Simulation summary

Calculations on Ca8P5H (I-4) with r2SCAN meta-GGA yield an in-plane (ab) hole effective mass of 0.91 m_0 and a m_h* along c of 1.2 m_0.

As measured, In2Te5 (phase not stated) has a formation enthalpy of -175.3 kJ/mol (298.15 K). Calculations on diindium pentatelluride(I) (Cc) with r2SCAN+rVV10 yield an energy above hull (E_hull) of 0.0 meV per atom, a cohesive energy of 2.85 eV per atom, a mass per unit volume of 5.87 g/cm3 and a ΔE_f with SOC of -0.301 eV per atom.